In2ZnTeSe3 [P1, no. 1], point defect F(Se), 1a site at x = 0.65, y = 0.62, z = 0.75, growth conditions giving the lowest defect formation energy; r²SCAN+rVV10 with HSE06 band edges; E_form at the VBM (q = +1) 0.34 eV; E_form at the VBM (q = -1) 2.38 eV; E_form at the VBM (q = -2) 4.69 eV
AlNi6As [P4/mmm, no. 123]; r2SCAN; orbital-resolved DOS at E_F for Ni 3d (eV⁻¹ per Ni atom) 0.69; orbital-resolved DOS at E_F for Al 3p (eV⁻¹ per Al atom) 0.056; orbital-resolved DOS at E_F for As 4s (eV⁻¹ per As atom) 0.001; orbital-resolved DOS at E_F for As 4p (eV⁻¹ per As atom) 0.13
film of La2Zr2O7(110) on cubic CdSe(110); r²SCAN+rVV10; W_sep 0.46 J/m2; shortest interatomic distance across the interface 2.17 Å; interface dipole potential -1.00 eV
SnCeBr6 [C2/m, no. 12]; r²SCAN+rVV10; energy above the convex hull 99 meV atom⁻¹; cohesive energy (E_coh) 3.47 eV per atom; volumetric mass density 4.40 g cm⁻³; ΔH_f (incl. SOC) -1.380 eV per atom